r2SCAN with spin–orbit coupling run on CdZn4O5 (space group No. 119) (remark: The undoped crystal's own electrons and holes change the coefficient by 10 μV/K or more up to 10¹⁸ per cm³ at 600 K and up to 10¹⁹ at 900 K, and the second set's often at heavier doping and lower temperature too. Those values, of which some even have their sign reversed, hang on the gap, and on giving electrons and holes the same relaxation time. r2SCAN usually makes a gap too narrow. HSE06 gives these bands a gap of 1.88 eV) finished: undoped Seebeck coefficient α at 600 K (scattering rate ∝ DOS) = -538 μV K⁻¹, undoped Seebeck coefficient α at 900 K (scattering rate ∝ DOS) = -339 μV K⁻¹
r2SCAN with spin–orbit coupling run on Ga2SbAs (space group I-42d) (remark: The undoped crystal's own electrons and holes change the coefficient by 10 μV/K or more up to 10¹⁸ per cm³ at 900 K, and the second set's often at heavier doping and lower temperature too. Those values hang on the gap, and on giving electrons and holes the same relaxation time. r2SCAN usually makes a gap too narrow. HSE06 gives these bands a gap of 0.97 eV) finished: undoped Seebeck coefficient α at room temperature (scattering rate ∝ DOS) = -922 μV K⁻¹, undoped Seebeck coefficient α at 600 K (scattering rate ∝ DOS) = -454 μV K⁻¹, undoped Seebeck coefficient α at 900 K (scattering rate ∝ DOS) = -310 μV K⁻¹
r2SCAN with spin–orbit coupling run on TlPrTe2 (space group No. 166) (remark: The undoped crystal's own electrons and holes change the coefficient by 10 μV/K or more up to 10¹⁸ per cm³ at 900 K, and the second set's often at heavier doping and lower temperature too. Those values hang on the gap, and on giving electrons and holes the same relaxation time. r2SCAN usually makes a gap too narrow. In the DFT code and without spin-orbit coupling, HSE06 gives these bands a gap of 0.95 eV) finished: undoped Seebeck coefficient α at 600 K (scattering rate ∝ DOS) = 538 μV K⁻¹, undoped Seebeck coefficient α at 900 K (scattering rate ∝ DOS) = 355 μV K⁻¹
r2SCAN with spin–orbit coupling run on AsSe2 (space group No. 12) (remark: The undoped crystal's own electrons and holes change the coefficient by 10 μV/K or more up to 10¹⁹ per cm³ at 900 K, and the second set's often at heavier doping and lower temperature too. Those values hang on the gap, and on giving electrons and holes the same relaxation time. r2SCAN usually makes a gap too narrow. HSE06 gives these bands a gap of 1.06 eV) finished: undoped Seebeck coefficient α at 600 K (scattering rate ∝ DOS) = 193 μV K⁻¹, undoped Seebeck coefficient α at 900 K (scattering rate ∝ DOS) = 160 μV K⁻¹
HSE06 with spin–orbit coupling run on Sn3SeS2 (space group No. 164) finished: undoped Seebeck coefficient α at 900 K (scattering rate ∝ DOS) = 16 μV K⁻¹
r2SCAN with spin–orbit coupling run on CaYAgSe3 (space group No. 11) (remark: The undoped crystal's own electrons and holes change the coefficient by 10 μV/K or more up to 10¹⁸ per cm³ at 900 K, and the second set's often at heavier doping and lower temperature too. Those values hang on the gap, and on giving electrons and holes the same relaxation time. r2SCAN usually makes a gap too narrow. HSE06 gives these bands a gap of 1.52 eV) finished: undoped Seebeck coefficient α at 600 K (scattering rate ∝ DOS) = -750 μV K⁻¹, undoped Seebeck coefficient α at 900 K (scattering rate ∝ DOS) = -527 μV K⁻¹
HSE06 with spin–orbit coupling run on ZnSnAsP (space group No. 160) finished: undoped Seebeck coefficient α at room temperature (scattering rate ∝ DOS) = -957 μV K⁻¹, undoped Seebeck coefficient α at 600 K (scattering rate ∝ DOS) = -484 μV K⁻¹, undoped Seebeck coefficient α at 900 K (scattering rate ∝ DOS) = -322 μV K⁻¹
r2SCAN with spin–orbit coupling run on Mg2PdO4 (space group No. 74) (remark: The undoped crystal's own electrons and holes change the coefficient by 10 μV/K or more up to 10¹⁹ per cm³ at 900 K, and the second set's often at heavier doping and lower temperature too. Those values hang on the gap, and on giving electrons and holes the same relaxation time. r2SCAN usually makes a gap too narrow. HSE06 gives these bands a gap of 2.47 eV) finished: undoped Seebeck coefficient α at 600 K (scattering rate ∝ DOS) = -503 μV K⁻¹, undoped Seebeck coefficient α at 900 K (scattering rate ∝ DOS) = -324 μV K⁻¹
HSE06 with spin–orbit coupling run on Ca3W2N6 (space group No. 139) finished: undoped Seebeck coefficient α at 600 K (scattering rate ∝ DOS) = -24 μV K⁻¹, undoped Seebeck coefficient α at 900 K (scattering rate ∝ DOS) = -44 μV K⁻¹
r2SCAN with spin–orbit coupling run on ZnGa2SiAs4 (space group No. 121) finished: undoped Seebeck coefficient α at 600 K (scattering rate ∝ DOS) = -838 μV K⁻¹, undoped Seebeck coefficient α at 900 K (scattering rate ∝ DOS) = -568 μV K⁻¹
HSE06 with spin–orbit coupling run on orthorhombic Ca2Si (space group Pnma) finished: undoped Seebeck coefficient α at 600 K (scattering rate ∝ DOS) = -406 μV K⁻¹, undoped Seebeck coefficient α at 900 K (scattering rate ∝ DOS) = -251 μV K⁻¹
r2SCAN with spin–orbit coupling run on α-CsSnBr3 (remark: The undoped crystal's own electrons and holes change the coefficient by 10 μV/K or more up to 10¹⁸ per cm³ at 600 K and up to 10¹⁸ at 900 K, and the second set's often at heavier doping and lower temperature too. Those values hang on the gap, and on giving electrons and holes the same relaxation time. r2SCAN usually makes a gap too narrow. HSE06 gives these bands a gap of 0.34 eV) finished: undoped Seebeck coefficient α at room temperature (scattering rate ∝ DOS) = 190 μV K⁻¹, undoped Seebeck coefficient α at 600 K (scattering rate ∝ DOS) = 137 μV K⁻¹, undoped Seebeck coefficient α at 900 K (scattering rate ∝ DOS) = 109 μV K⁻¹